According to SCAN, Al2HfTa (#123) has a density of electronic states g(E) within roughly 0.2 eV on either side of the Fermi level of 0.579 states/eV per atom.
At the HSE06 level, L12 CrPt3 (#221) (+1.5% (001) biaxial strain, out-of-plane dimension fixed) shows a density of electronic states g(E) within roughly 0.2 eV on either side of the Fermi level of 0.778 states/eV per atom, a spin polarisation near the Fermi level of 42.70 %, a largest single-site spin moment (m_max) of 3.540 μ_B, a strain energy per atom of 4.598 meV atom⁻¹ and an avg. in-plane stress (+ = tension) of 5.103 GPa. In experiments on unstrained CrPt3 (Pm-3m), the ordered moment is 2.22 μB (for Cr, 300 K, ordered alloy).
At the vdW-DF-C09 level, CSi4 (Imm2) shows a density of electronic states g(E) within roughly 0.2 eV on either side of the Fermi level of 0.054 states/eV per atom.
According to PBEsol, InSc2Zr (#47) (remark: doubtful: the average over energy may be far from the value at the Fermi level itself, and can even change the other way) has a density of electronic states g(E) within roughly 0.2 eV on either side of the Fermi level of 1.144 states/eV per atom.
According to HSE06, C4MoSi2W (#156) (-1% uniaxial deformation along [0001]) has a density of electronic states g(E) within roughly 0.2 eV on either side of the Fermi level of 0.274 states/eV per atom, a strain energy per atom of 1.792 meV atom⁻¹ and a uniaxial stress (tension positive) of -4.670 GPa.
According to AM05, CrNi5 (P4/mmm) has a density of electronic states g(E) within roughly 0.2 eV on either side of the Fermi level of 1.591 states/eV per atom, a spin polarisation near the Fermi level of -49.66 % and a largest single-site spin moment (m_max) of 0.608 μ_B.
According to HSE06, AlAsBa6Sb (#174) has a density of electronic states g(E) within roughly 0.2 eV on either side of the Fermi level of 0.589 states/eV per atom.
At the r2SCAN+SOC level, Nb2Ti3V4 (#164) ((0001) in-plane biaxial strain of +1%) shows a density of electronic states g(E) within roughly 0.2 eV on either side of the Fermi level of 1.136 states/eV per atom, a strain energy per atom of 1.839 meV atom⁻¹ and an avg. in-plane stress (+ = tension) of 1.773 GPa.
At the HSE03 level, RuCoNiAl3 (P4mm) (+2% biaxial strain in the (110) plane, other dimensions held) shows a density of electronic states g(E) within roughly 0.2 eV on either side of the Fermi level of 0.224 states/eV per atom, a strain energy per atom of 13.56 meV atom⁻¹ and an avg. in-plane stress (+ = tension) of 8.501 GPa.
At the AM05 level, LaP (Fm-3m) (on the lattice of AmP) shows a density of electronic states g(E) within roughly 0.2 eV on either side of the Fermi level of 0.162 states/eV per atom and an average band velocity magnitude at EF of 3.803 10⁵ m/s.
According to MS-PBEl, Ir2NpSi2 (#129) (under uniaxial strain of +2.25% in the [001] direction, other dimensions fixed) (remark: not the ground state) has a density of electronic states g(E) within roughly 0.2 eV on either side of the Fermi level of 0.980 states/eV per atom, a spin polarisation near the Fermi level of 50.90 %, a largest single-site spin moment (m_max) of 3.452 μ_B, a strain energy per atom of 7.642 meV atom⁻¹ and a uniaxial stress (tension positive) of 6.585 GPa.
At the MS1 level, Ge2Ni2PdRu (#99) shows a density of electronic states g(E) within roughly 0.2 eV on either side of the Fermi level of 0.696 states/eV per atom.
According to r2SCAN, Ta5Zn (P-62m) has a density of electronic states g(E) within roughly 0.2 eV on either side of the Fermi level of 1.279 states/eV per atom, a Drude ħω_p (rms average over x, y and z) of 4.034 eV, an intraband plasma frequency ωp (E ∥ ab) of 4.114 eV, a ħω_p,c of 3.870 eV, a bulk resistivity × MFP, directional mean of 8.843 10⁻¹⁶ Ω m² and a ρ0λ within the basal plane of 8.664 10⁻¹⁶ Ω m².
At the PBEsol level, CGaV2 (#194) (+1.2% uniaxial deformation along [11-20]) shows a density of electronic states g(E) within roughly 0.2 eV on either side of the Fermi level of 0.560 states/eV per atom, a strain energy per atom of 1.532 meV atom⁻¹ and a uniaxial stress (tension positive) of 3.584 GPa.
According to PBEsol, the (101) surface of RhCo2Ni2Al5 (P4/mmm) (8.4 Å film) has a density of electronic states g(E) within roughly 0.2 eV on either side of the Fermi level of 0.619 states/eV per atom, a spin polarisation near the Fermi level of -14.76 % and a largest single-site spin moment (m_max) of 1.212 μ_B.
At the HSE06 level, FeInRh2 (#123) (pressurized to 6 GPa) shows a density of electronic states g(E) within roughly 0.2 eV on either side of the Fermi level of 0.168 states/eV per atom, a spin polarisation near the Fermi level of 47.35 % and a largest single-site spin moment (m_max) of 3.732 μ_B.